First-principles data

Q: What does PBE+U give for trigonal Na₁₁Tl₃Mn₂O₉ (sodium thallium manganese oxide) (space group P3, #143)?
A: The volume of the unit cell is 439.2 Å³ and the number of formula units Z is 1.

Task: estimate the DFT (PBEsol) result for orthorhombic La₄In₅Se₁₃ (lanthanum indium selenide) (space group Pbam, #55).
Answer: volume of the unit cell 1158 Å³ and number of formula units Z 2

Q: What does DFT (PBEsol) give for Cd2Zn2Se3Te (space group Cm)?
A: The volume of the unit cell (16 atoms) is 422.1 Å³.

Task: estimate the HSE06 hybrid DFT result for tetragonal Cu₂InAlS₄ (copper indium aluminum sulfide) (space group I4̄2m, #121).
Answer: volume of the unit cell 320.0 Å³ and number of formula units Z 2

Task: estimate the DFT (PBEsol) result for tetragonal TbScGe (terbium scandium germanide) (space group I4/mmm, #139).
Answer: volume of the unit cell (Z = 4) 270.3 Å³

Q: What does r2SCAN+rVV10 give for cubic caesium hexafluorobismuthate (space group Fm3̄m, #225)?
A: The volume of the unit cell (32 atoms) is 968.6 Å³.

Q: What does MACE-MPA-0 (machine-learned potential) give for diamond-cubic germanium?
A: The volume of the unit cell (8 atoms) is 187.1 Å³.

Task: estimate the DFT-LDA result for hexagonal TaMoSe₄ (tantalum molybdenum selenide) (space group P6̄m2, #187).
Answer: volume of the unit cell 122.6 Å³, number of atoms in the cell 6 and volume per atom 20.44 Å³

Q: What does r2SCAN+rVV10 give for monoclinic SrPb₅S₆ (strontium lead sulfide) (space group C2/m, #12)?
A: The volume of the unit cell (Z = 2) is 634.3 Å³ and the volume per atom is 26.43 Å³.

Q: What does DFT (PBEsol) give for L12 PtNi₃ (space group Pm3̄m, #221)?
A: The volume of the unit cell (4 atoms) is 46.65 Å³.

Task: estimate the DFT (PBE) result for BaCoO2 (space group P3121).
Answer: volume of the unit cell 199.9 Å³ and number of atoms in the cell 12

Q: What does r2SCAN meta-GGA give for rhombohedral Sc-Pt-Au-Zn compound Sc₄PtAu₂Zn (space group R3̄m, #166)?
A: The volume of the unit cell (hexagonal axes, 24 atoms) is 450.7 Å³ and the volume per atom is 18.78 Å³.